DFT results

Crystal & Space group & Method & Remark & Result \\
\hline
Ta$_{8}$C$_{5}$ & R$\bar{3}$m & MACE-MPA-0 (machine-learned potential) & - & volume of the unit cell (hexagonal axes) 506.8 Å³; number of formula units Z 3; volume per atom 13.00 Å³ \\
W$_{2}$IrPt & Cmmm & BLYP & - & volume of the unit cell (8 atoms) 127.9 Å³ \\
Ba$_{3}$Si$_{2}$ & P4$_{3}$2$_{1}$2 & DFT-PBEsol & - & volume of the unit cell (Z = 4) 648.4 Å³ \\
Ca3Al2As4 & C2/c & r2SCAN+rVV10 & - & volume of the unit cell 859.0 Å³; number of atoms in the cell 36 \\
NiAs-type SnCu & P6$_{3}$/mmc & SCAN & - & volume of the unit cell (Z = 2) 73.24 Å³ \\
LaScCo4Ni2C2 & I4/mmm & MS-PBEl & - & volume of the unit cell 237.7 Å³; number of formula units Z 2 \\
NiAsTe & P2$_{1}$/c & DFT-r2SCAN & - & volume of the unit cell 233.5 Å³; number of atoms in the cell 12 \\
KAg$_{3}$TeSe & P$\bar{1}$ & r2SCAN+rVV10 & - & volume of the unit cell (12 atoms) 306.4 Å³; volume per atom 25.53 Å³ \\
Ag$_{2}$CdSiTeSe$_{3}$ & P1 & r2SCAN+rVV10 & - & volume of the unit cell 210.4 Å³; number of formula units Z 1 \\
wurtzite InP & P6$_{3}$mc & DFT-PBE & - & volume of the unit cell 105.7 Å³; number of formula units Z 2 \\
LiCu$_{2}$TaSe$_{2}$S$_{2}$ & P2 & DFT-PBEsol & - & volume of the unit cell (Z = 1) 185.3 Å³ \\
NaSc3S4 & R-3m & r2SCAN+rVV10 & - & volume of the unit cell (hexagonal axes, 24 atoms) 446.6 Å³ \\
ZrV$_{4}$O$_{12}$ & C2 & DFT-HSE06 & - & volume of the unit cell (Z = 2) 517.8 Å³ \\
FePtPd$_{2}$Ni$_{4}$ & P4mm & DFT-PBEsol & - & volume of the unit cell 98.06 Å³; number of formula units Z 1 \\
TlAlF4 & P4/mmm & DFT-r2SCAN & - & volume of the unit cell (Z = 1) 83.94 Å³ \\
Y$_{3}$Sc$_{3}$AsS$_{5}$ & Cm & DFT-HSE06 & - & volume of the unit cell (Z = 2) 473.9 Å³ \\
CuAl2 & P21/m & DFT (LDA) & - & volume of the unit cell 82.58 Å³; number of formula units Z 2; volume per atom 13.76 Å³ \\
CSi3 & P2/m & DFT-r2SCAN & - & volume of the unit cell 120.0 Å³; number of atoms in the cell 8; volume per atom 15.00 Å³ \\
Sr$_{2}$ZrRuO$_{6}$ & C2/m & SevenNet-0 (machine-learned potential) & - & volume of the unit cell 269.3 Å³; number of atoms in the cell 20 \\
CsRbCaF$_{4}$ & I4mm & DFT-PBEsol & - & volume of the unit cell (Z = 2) 282.8 Å³; volume per atom 20.20 Å³ \\
Mg$_{2}$Cd$_{2}$Zn$_{2}$Se$_{5}$S & C2 & DFT-r2SCAN & - & volume of the unit cell (24 atoms) 605.8 Å³ \\
V$_{2}$WMn$_{2}$ & R$\bar{3}$m & DFT-r2SCAN & doubtful: a missing or small moment may come from starting with too little spin, or none & volume of the unit cell (hexagonal axes, 15 atoms) 188.5 Å³ \\
NaCuCrCl$_{6}$ & C2 & r2SCAN+U & - & volume of the unit cell 406.8 Å³; number of atoms in the cell 18 \\
Cs$_{3}$Au$_{2}$I & C2/c & DFT-r2SCAN & - & volume of the unit cell 1249 Å³; number of formula units Z 4; volume per atom 52.04 Å³ \\
C$_{2}$H$_{6}$Mg & P2$_{1}$/c & PET-MAD-S 1.6+D3(BJ) (machine-learned potential) & - & volume of the unit cell 294.3 Å³; number of atoms in the cell 36 \\
HfNbN$_{2}$ & Pmma & SCAN & - & volume of the unit cell (8 atoms) 88.77 Å³ \\
Ta$_{2}$Ge & I4/mmm & BEEF-vdW & - & volume of the unit cell 103.8 Å³; number of formula units Z 2 \\
NaLiPdS$_{2}$ & Imm2 & DFT-r2SCAN & - & volume of the unit cell 204.5 Å³; number of atoms in the cell 10; volume per atom 20.45 Å³ \\
ThCr2Si2-type LaCo$_{2}$P$_{2}$ & I4/mmm & DFT-PBEsol & - & volume of the unit cell 153.7 Å³; number of atoms in the cell 10 \\
Sr$_{2}$Y$_{3}$O$_{3}$N$_{2}$ & I4/mmm & r2SCAN+rVV10 & - & volume of the unit cell 304.4 Å³; number of formula units Z 2; volume per atom 15.22 Å³ \\
Sb3B5As8 & Pm & DFT-r2SCAN & - & volume of the unit cell 336.2 Å³; number of formula units Z 1 \\
tetragonal TlS & I4/mcm & optB86b-vdW & - & volume of the unit cell (16 atoms) 416.8 Å³; volume per atom 26.05 Å³ \\